Simulation summary

r2SCAN run on CsGaSe3 [Cc] finished: formation energy = -0.94 eV/atom
r2SCAN+U run on ZnNiCr4O8 [Cm] finished: formation energy = -2.14 eV/atom
r2SCAN+rVV10 run on In3Se2 [R-3m] finished: formation energy = -0.48 eV/atom
PBEsol run on RhAgCu2 [Fm-3m] finished: formation energy = 0.14 eV/atom
r2SCAN run on RbCuMnSe2 [I-4m2] finished: formation energy = -0.96 eV/atom
r2SCAN run on ScCo4B4 [P2/c] finished: formation energy = -0.42 eV/atom
r2SCAN+rVV10 run on CaLa4Y3Se8 [R-3m] finished: formation energy = -2.19 eV/atom
vdW-DF3-opt2 run on SbTe [P-3m1] finished: formation energy = -0.10 eV/atom
r2SCAN run on Zr3As2P [P-3m1] finished: formation energy = -1.36 eV/atom
PBEsol run on MoNbCSn [P-3m1] finished: formation energy = -0.30 eV/atom
r2SCAN run on Y2NiRhBi2 [P-4m2] finished: formation energy = -0.80 eV/atom
r2SCAN run on YPSe [Pnma] finished: formation energy = -1.63 eV/atom
LDA run on Ni3PdInBi [P-6m2] finished: formation energy = 0.04 eV/atom
MS0 run on C7H6P2 [P21] (remark: doubtful: it includes the strain energy of another functional's geometry) finished: formation energy = 0.00 eV/atom
r2SCAN run on FeRuIr3 [C2/m] finished: formation energy = -0.05 eV/atom
PET-MAD-S 1.6 (machine-learned potential) run on Sn3Ge3Pb2 [R3m] finished: formation energy = 0.12 eV/atom
PBEsol run on Ag4Zn2Ge [Cmmm] finished: formation energy = 0.06 eV/atom
PBEsol run on La47RuAl16 [I4/mmm] finished: formation energy = -0.19 eV/atom
MACE-MPA-0 (machine-learned potential) run on La2FeSn [Pnma] (remark: doubtful: it relaxed to a cell whose proportions differ from the given one's by over 8%) finished: formation energy = -0.43 eV/atom
r2SCAN run on InRuO3 [P2_1/c] finished: formation energy = -1.25 eV/atom
r2SCAN run on Ca3Sn(CN2)4 [R3m] finished: formation energy = -0.71 eV/atom
AM05 run on SrMg2As2O8 [P-3] finished: formation energy = -2.04 eV/atom
r2SCAN run on CaMn2F6 [P-31m] finished: formation energy = -3.30 eV/atom
r2SCAN+rVV10 run on NiGaTe2 [P-3m1] finished: formation energy = -0.26 eV/atom